DFT results

According to HSE06, CsV$_{2}$Cl$_{6}$ (C2/m) has a calculated lowest direct bandgap of 1.06 eV.

At the HSE06 level, BaLaCuTe$_{3}$ (Pnma) shows a calculated lowest direct bandgap of 1.37 eV, a calculated band-gap energy (incl. SOC) of 1.12 eV and a calculated direct band gap with SOC of 1.12 eV.

At the HSE06 level, TlCaZrF$_{7}$ (Cmcm) shows a calculated lowest direct bandgap of 6.78 eV, a calculated band-gap energy (incl. SOC) of 6.42 eV and a calculated direct band gap with SOC of 6.48 eV.

According to HSE06, Ba4Ge3S9Cl2 (P63) has a calculated lowest direct bandgap of 3.93 eV. Measurements on it find a band gap of 2.91 eV (hexagonal).

At the HSE06 level, InSbSe (Pm) shows a calculated lowest direct bandgap of 1.67 eV, a calculated band-gap energy (incl. SOC) of 1.31 eV and a calculated direct band gap with SOC of 1.61 eV.

According to HSE06, La$_{2}$O$_{2}$(O$_{2}$) (C2/m) has a calculated lowest direct bandgap of 5.44 eV and a calculated band-gap energy (incl. SOC) of 5.28 eV.

At the HSE06 level, Cs$_{3}$Bi$_{2}$NpSe$_{6}$ (C2/m) shows a calculated lowest direct bandgap of 2.13 eV.

According to r2SCAN+rVV10, rocksalt potassium chloride has a calculated lowest direct bandgap of 5.82 eV. Experimentally, it has a band gap of 8.4 eV (rocksalt).

At the r2SCAN+rVV10 level, ordered Cs$_{0.5}$Rb$_{0.5}$NH$_{2}$ (Pm) shows a calculated lowest direct bandgap of 2.53 eV.

According to HSE06, orthorhombic Sr2MgBiP (Cmc21, No. 36) has a calculated lowest direct bandgap of 1.66 eV, a calculated band-gap energy (incl. SOC) of 0.95 eV and a calculated direct band gap with SOC of 1.29 eV.

According to HSE06, VBr$_{3}$ (vanadium(III) bromide) (P-1) has a calculated lowest direct bandgap of 2.26 eV.

At the HSE06 level, PbCu$_{2}$(SeO$_{3}$)$_{3}$ (P-1) shows a calculated lowest direct bandgap of 3.42 eV and a calculated band-gap energy (incl. SOC) of 3.34 eV.